Computed values

Cd4Te5Zn in Imm2 by PET-OMat-S (machine-learned potential) -> unit-cell volume 698.1 Å³, number of formula units Z 2
Gd5Pt3 in P63/mcm by r2SCAN -> unit cell volume (16 atoms) 397.6 Å³
Ba2I6Sn in C2/m by rVV10 -> volume of the conventional unit cell 832.1 Å³, number of formula units Z 2
Cr5Cu in P4/mmm by r2SCAN -> volume of the conventional unit cell 68.68 Å³, number of formula units Z 1, volume per atom 11.45 Å³
WO3 in Pm-3m by LDA -> cell volume 53.85 Å³, number of atoms in the cell 4
AlGaMg in I4mm by SCAN -> volume of the conventional unit cell 108.3 Å³, number of atoms in the cell 6, volume per atom 18.04 Å³
KHCl2 in C2/c by MACE-MPA-0 (machine-learned potential) (remark: doubtful: it relaxed to a cell whose proportions differ from the given one's by over 8%) -> volume of the unit cell (16 atoms) 452.8 Å³
MgCd4S5 in I-4 by r2SCAN -> volume of the unit cell 496.0 Å³, number of formula units Z 2, volume per atom 24.80 Å³
As2Na2Zr in P-3m1 by PBEsol+SOC -> volume of the unit cell (5 atoms) 113.6 Å³
Ga2InP3 in I-4m2 by GFN1-xTB (tight binding) -> conventional cell volume 281.0 Å³, number of atoms in the cell 12
O2SbSm2 in I4/mmm by MS1 -> unit cell volume 212.5 Å³, number of formula units Z 2
L12 Ni3Ti by PBE -> cell volume V (Z = 1) 47.08 Å³, volume per atom 11.77 Å³
O3Sr in Aea2 by vdW-DF3-opt2 -> volume of the unit cell 227.3 Å³, number of atoms in the cell 16
MnFe2O6 in P312 by r2SCAN -> volume of the unit cell 83.88 Å³, number of atoms in the cell 9
KRbSe in P4/nmm by r²SCAN+rVV10 -> unit cell volume 217.3 Å³, number of formula units Z 2, volume per atom 36.21 Å³
Cl4InNaRb2 in P2/m by PET-OMat-S (machine-learned potential) -> cell volume 264.3 Å³, number of formula units Z 1